Calculated properties

r²SCAN gives CaZnP [C2/m] (at 600 K) a frequency below which heat is carried (50%) of 61 cm-1 and a frequency below which heat is carried (90%) of 173 cm-1.
r²SCAN predicts that SrMg2WN4 [Pmn21] (at 600 K) has a frequency below which heat is carried (50%) of 52 cm-1 and a frequency below which heat is carried (90%) of 164 cm-1.
r²SCAN predicts that ZrOSe [P213] (at 600 K) has a frequency below which heat is carried (50%) of 63 cm-1 and a frequency below which heat is carried (90%) of 144 cm-1.
r2SCAN+rVV10 gives Rb2YBiSe4 [P2/m] (at 300 K) a frequency below which heat is carried (50%) of 39 cm-1 and a frequency below which heat is carried (90%) of 101 cm-1.